Calculated properties

Ba$_{3}$Sn$_{2}$ (P4$_{3}$2$_{1}$2), C$_\text{Sn}$ defect; r2SCAN with HSE06 band edges; zero-phonon line (ZPL) for electron capture at q = +1 0.39 eV; relaxation energy for electron capture in charge state +1 0.09 eV; luminescence band maximum for radiative capture of an electron by the defect with charge +1 0.31 eV; emission FWHM at room temperature for electron capture in charge state +1 0.16 eV
MgCN$_{2}$ (P6$_{3}$/mmc), Li$_\text{Mg}$ defect; r2SCAN with HSE06 band edges (remark: further charges may be stable); zero-phonon line (ZPL) for electron capture at q = 0 3.96 eV; relaxation energy for electron capture in charge state 0 0.72 eV; average phonon energy for electron capture in charge state 0 66 meV; Huang–Rhys factor (lower bound) for electron capture in the 0 charge state 10.9; classical nonradiative multiphonon (NMP) barrier for electron capture in charge state 0 3.65 eV; luminescence band maximum for radiative capture of an electron by the defect with charge 0 3.24 eV
β-Si$_{3}$N$_{4}$, Si$_\text{N}$ defect, 2c site (1/3, 2/3, 0.25); r2SCAN with HSE06 band edges (remark: further charges may be stable); ZPL position for hole capture by a center of charge -1 4.28 eV; reorganization energy for hole capture by the q = -1 defect 0.73 eV; average phonon energy for hole capture in charge state -1 86 meV; lower-bound estimate of the Huang–Rhys parameter S for hole trapping in charge state -1 8.5; emission maximum assuming radiative hole capture by a center of charge -1 3.55 eV
Al$_{4}$(P$_{2}$S$_{6}$)$_{3}$ (C2), H$_\text{i}$ defect; r2SCAN+rVV10 with HSE06 band edges; ZPL position for hole capture by a center of charge -1 1.63 eV; reorganization energy for hole capture by the q = -1 defect 0.91 eV; emission maximum assuming radiative hole capture by a center of charge -1 0.72 eV; emission linewidth at room temperature for hole capture by the -1 charge state 0.60 eV
Ga2S3 (Imm2), Mg on Ga's site; r2SCAN with HSE06 band edges; zero-phonon line (ZPL) for electron capture at q = 0 1.75 eV; relaxation energy for electron capture in charge state 0 0.54 eV; average phonon energy for electron capture in charge state 0 31 meV; Huang–Rhys factor (lower bound) for electron capture in the 0 charge state 17.4; classical nonradiative multiphonon (NMP) barrier for electron capture in charge state 0 0.68 eV; luminescence band maximum for radiative capture of an electron by the defect with charge 0 1.21 eV
Bi$_{2}$P$_{4}$O$_{13}$ (C2/c), V$_\text{O}$ defect, on the 8f position with (x, y, z) = (0.11, 0.49, 0.39); r2SCAN with HSE06 band edges; ZPL position for hole capture by a center of charge -1 4.94 eV; reorganization energy for hole capture by the q = -1 defect 1.15 eV; average phonon energy for hole capture in charge state -1 69 meV; classical activation barrier to radiationless hole capture at a centre of charge -1 3.10 eV; emission maximum assuming radiative hole capture by a center of charge -1 3.79 eV; emission linewidth at room temperature for hole capture by the -1 charge state 0.71 eV
orthorhombic MgSnN$_{2}$, C$_\text{N}$ defect, site 4a: 0.08 0.62 0.38; r2SCAN with HSE06 band edges; ZPL position for hole capture by a center of charge -1 1.65 eV; reorganization energy for hole capture by the q = -1 defect 0.43 eV; average phonon energy for hole capture in charge state -1 53 meV; lower-bound estimate of the Huang–Rhys parameter S for hole trapping in charge state -1 8.2; emission maximum assuming radiative hole capture by a center of charge -1 1.22 eV
monazite-type SrSeO$_{4}$, Sm$_\text{Sr}$ defect; r2SCAN with HSE06 band edges; ZPL position for hole capture by a center of charge -1 4.26 eV; reorganization energy for hole capture by the q = -1 defect 1.56 eV; average phonon energy for hole capture in charge state -1 44 meV; lower-bound estimate of the Huang–Rhys parameter S for hole trapping in charge state -1 35.2; classical activation barrier to radiationless hole capture at a centre of charge -1 1.18 eV; emission maximum assuming radiative hole capture by a center of charge -1 2.71 eV
ordered Ga$_{0.25}$Al$_{1.75}$O$_{3}$ (R$\bar{3}$), Mg$_\text{Al}$ defect, on the 18f position with (x, y, z) = (0.0, 0.5, 0.15); HSE06 (remark: further charges may be stable); zero-phonon line (ZPL) for electron capture at q = 0 6.70 eV; relaxation energy for electron capture in charge state 0 1.42 eV; average phonon energy for electron capture in charge state 0 73 meV; Huang–Rhys factor (lower bound) for electron capture in the 0 charge state 19.3; classical nonradiative multiphonon (NMP) barrier for electron capture in charge state 0 4.92 eV; luminescence band maximum for radiative capture of an electron by the defect with charge 0 5.28 eV
ErMoO$_{4}$F (P2$_{1}$/c), Mg$_\text{Er}$ defect; r2SCAN with HSE06 band edges (remark: further charges may be stable); zero-phonon line (ZPL) for electron capture at q = 0 3.75 eV; relaxation energy for electron capture in charge state 0 2.02 eV; average phonon energy for electron capture in charge state 0 52 meV; Huang–Rhys factor (lower bound) for electron capture in the 0 charge state 39.2; classical nonradiative multiphonon (NMP) barrier for electron capture in charge state 0 0.37 eV; luminescence band maximum for radiative capture of an electron by the defect with charge 0 1.73 eV
NaLi$_{2}$CuBr$_{4}$ (I$\bar{4}$2m), Mg$_\text{Li}$ defect; r2SCAN+rVV10 with HSE06 band edges; ZPL position for hole capture by a center of charge 0 3.12 eV; reorganization energy for hole capture by the q = 0 defect 1.79 eV; average phonon energy for hole capture in charge state 0 18 meV; lower-bound estimate of the Huang–Rhys parameter S for hole trapping in charge state 0 99.9; classical activation barrier to radiationless hole capture at a centre of charge 0 0.25 eV; emission maximum assuming radiative hole capture by a center of charge 0 1.33 eV
high-temperature BaGeO$_{3}$, N$_\text{O}$ defect, site 4a: 0.21 0.29 0.95; r2SCAN with HSE06 band edges (remark: further charges may be stable); zero-phonon line (ZPL) for electron capture at q = 0 3.17 eV; relaxation energy for electron capture in charge state 0 1.21 eV; average phonon energy for electron capture in charge state 0 56 meV; Huang–Rhys factor (lower bound) for electron capture in the 0 charge state 21.4; luminescence band maximum for radiative capture of an electron by the defect with charge 0 1.96 eV
Ba$_{3}$Sr$_{4}$O$_{7}$ (Immm), K$_\text{Ba}$ defect, 4i position, fractional coordinates 0, 0, 0.15; r2SCAN with HSE06 band edges (remark: further charges may be stable); zero-phonon line (ZPL) for electron capture at q = 0 3.29 eV; relaxation energy for electron capture in charge state 0 0.76 eV; average phonon energy for electron capture in charge state 0 41 meV; Huang–Rhys factor (lower bound) for electron capture in the 0 charge state 18.5; classical nonradiative multiphonon (NMP) barrier for electron capture in charge state 0 2.11 eV; luminescence band maximum for radiative capture of an electron by the defect with charge 0 2.53 eV
RbAlSiO$_{4}$ (Pna2$_{1}$), V$_\text{Rb}$ defect; r2SCAN with HSE06 band edges (remark: further charges may be stable); zero-phonon line (ZPL) for electron capture at q = 0 4.73 eV; relaxation energy for electron capture in charge state 0 1.38 eV; average phonon energy for electron capture in charge state 0 81 meV; Huang–Rhys factor (lower bound) for electron capture in the 0 charge state 17.2; classical nonradiative multiphonon (NMP) barrier for electron capture in charge state 0 2.02 eV; luminescence band maximum for radiative capture of an electron by the defect with charge 0 3.35 eV
LiCaYBr$_{6}$ (P$\bar{3}$1c), Zr$_\text{Y}$ defect; r2SCAN+rVV10 with HSE06 band edges; ZPL position for hole capture by a center of charge 0 3.03 eV; reorganization energy for hole capture by the q = 0 defect 0.66 eV; average phonon energy for hole capture in charge state 0 26 meV; lower-bound estimate of the Huang–Rhys parameter S for hole trapping in charge state 0 25.6; classical activation barrier to radiationless hole capture at a centre of charge 0 2.14 eV; emission maximum assuming radiative hole capture by a center of charge 0 2.38 eV
CuP$_{2}$Se (Pbca), N$_\text{Se}$ defect; r2SCAN+rVV10 with HSE06 band edges; ZPL position for hole capture by a center of charge -1 0.74 eV; reorganization energy for hole capture by the q = -1 defect 0.10 eV; average phonon energy for hole capture in charge state -1 29 meV; lower-bound estimate of the Huang–Rhys parameter S for hole trapping in charge state -1 3.5; classical activation barrier to radiationless hole capture at a centre of charge -1 1.04 eV; emission maximum assuming radiative hole capture by a center of charge -1 0.64 eV
chalcostibite CuSbS$_{2}$, Co$_\text{Cu}$ defect; r2SCAN+rVV10 with HSE06 band edges; ZPL position for hole capture by a center of charge 0 1.00 eV; reorganization energy for hole capture by the q = 0 defect 0.21 eV; average phonon energy for hole capture in charge state 0 20 meV; lower-bound estimate of the Huang–Rhys parameter S for hole trapping in charge state 0 10.6; classical activation barrier to radiationless hole capture at a centre of charge 0 0.75 eV; emission maximum assuming radiative hole capture by a center of charge 0 0.79 eV
brannerite-type ZnV2O6 (C2/m), Si on V's site; r2SCAN with HSE06 band edges (remark: further charges may be stable); zero-phonon line (ZPL) for electron capture at q = 0 2.54 eV; relaxation energy for electron capture in charge state 0 0.97 eV; average phonon energy for electron capture in charge state 0 64 meV; Huang–Rhys factor (lower bound) for electron capture in the 0 charge state 15.3; classical nonradiative multiphonon (NMP) barrier for electron capture in charge state 0 0.63 eV; luminescence band maximum for radiative capture of an electron by the defect with charge 0 1.57 eV
cubic Y$_{2}$O$_{3}$ (Ia$\bar{3}$), Al$_\text{i}$ defect; HSE06; ZPL position for hole capture by a center of charge +2 4.25 eV; reorganization energy for hole capture by the q = +2 defect 1.10 eV; average phonon energy for hole capture in charge state +2 52 meV; lower-bound estimate of the Huang–Rhys parameter S for hole trapping in charge state +2 21.1; classical activation barrier to radiationless hole capture at a centre of charge +2 2.27 eV; emission maximum assuming radiative hole capture by a center of charge +2 3.15 eV
InSbSe (Cm), F$_\text{Se}$ defect, site 2a: 0.89 0 0.22; r2SCAN+rVV10 with HSE06 band edges (remark: further charges may be stable); ZPL position for hole capture by a center of charge -1 0.96 eV; reorganization energy for hole capture by the q = -1 defect 0.32 eV; average phonon energy for hole capture in charge state -1 16 meV; lower-bound estimate of the Huang–Rhys parameter S for hole trapping in charge state -1 20.0; classical activation barrier to radiationless hole capture at a centre of charge -1 0.31 eV; emission maximum assuming radiative hole capture by a center of charge -1 0.64 eV
W$_{2}$MoSe$_{2}$S$_{4}$ (P$\bar{6}$m2), Mn$_\text{W}$ defect; r2SCAN+rVV10 with HSE06 band edges; ZPL position for hole capture by a center of charge -1 0.92 eV; reorganization energy for hole capture by the q = -1 defect 0.10 eV; average phonon energy for hole capture in charge state -1 17 meV; lower-bound estimate of the Huang–Rhys parameter S for hole trapping in charge state -1 5.5; classical activation barrier to radiationless hole capture at a centre of charge -1 1.79 eV; emission maximum assuming radiative hole capture by a center of charge -1 0.83 eV
wurtzite BeO (P63mc), Be vacancy; HSE06; zero-phonon line (ZPL) for electron capture at q = -1 7.21 eV; relaxation energy for electron capture in charge state -1 1.23 eV; average phonon energy for electron capture in charge state -1 111 meV; Huang–Rhys factor (lower bound) for electron capture in the -1 charge state 11.1; classical nonradiative multiphonon (NMP) barrier for electron capture in charge state -1 7.23 eV; luminescence band maximum for radiative capture of an electron by the defect with charge -1 5.97 eV
Fr$_{4}$ReN$_{3}$ (C2/c), V$_\text{N}$ defect, reduced coordinates (0, 0.85, 0.25), position 4e; r2SCAN+rVV10 with HSE06 band edges (remark: The perfect crystal gains by a distortion that a defect or a carrier set off in another calculation, so it is probably unstable at 0 K, and these numbers are for the undistorted form); ZPL position for hole capture by a center of charge 0 1.57 eV; reorganization energy for hole capture by the q = 0 defect 0.26 eV; emission maximum assuming radiative hole capture by a center of charge 0 1.32 eV; emission linewidth at room temperature for hole capture by the 0 charge state 0.27 eV
hafnon (HfSiO$_{4}$), Mo$_\text{Si}$ defect; HSE06; ZPL position for hole capture by a center of charge 0 3.64 eV; reorganization energy for hole capture by the q = 0 defect 1.06 eV; average phonon energy for hole capture in charge state 0 88 meV; lower-bound estimate of the Huang–Rhys parameter S for hole trapping in charge state 0 12.2; classical activation barrier to radiationless hole capture at a centre of charge 0 1.56 eV; emission maximum assuming radiative hole capture by a center of charge 0 2.57 eV